r²SCAN run on Sc3Ni7Cu2 [No. 166] finished: interband ε2 (3 eV) = 11, interband ε2 (5 eV) = 8.4
r²SCAN run on CeCuGa3 [No. 107] finished: interband ε2 (0.5 eV) = 74, interband ε2 (0.75 eV) = 52, interband ε2 (1 eV) = 38, interband ε2 (1.25 eV) = 27, interband ε2 (1.5 eV) = 24, interband ε2 (2 eV) = 23
r²SCAN run on CaY2SnC [No. 123] finished: interband ε2 (3 eV) = 16, interband ε2 (5 eV) = 7.7
r²SCAN run on MgZn10In [No. 47] finished: interband ε2 (3 eV) = 9.5, interband ε2 (5 eV) = 1.7
r²SCAN run on HfCu2Zn10 [No. 69] finished: interband ε2 (3 eV) = 22, interband ε2 (5 eV) = 6.3
r²SCAN run on VRhIrGa [No. 119] finished: interband ε2 (3 eV) = 27, interband ε2 (5 eV) = 9.4
r²SCAN run on La2Pt3Cu [No. 69] finished: interband ε2 (0.5 eV) = 46, interband ε2 (0.75 eV) = 29, interband ε2 (1 eV) = 17, interband ε2 (1.25 eV) = 9.7, interband ε2 (1.5 eV) = 11, interband ε2 (2 eV) = 20
r²SCAN run on La6Au5Ge [No. 71] finished: interband ε2 (3 eV) = 6.8, interband ε2 (5 eV) = 8.4